First-principles data

Task: estimate the r2SCAN+U result for a substitutionally disordered alloy of SrₓCa₁₋ₓV₃O₇ (x = 0.125) [No. 62].
Answer: average volume per atom 13.1 Å³/atom

Task: estimate the HSE06 result for AgZn₂InTe₄ [No. 121].
Answer: calculated Eg (direct) 1.47 eV, crystal density 5.69 g/cc and energy above the lowest-energy combination of other phases 9 meV per atom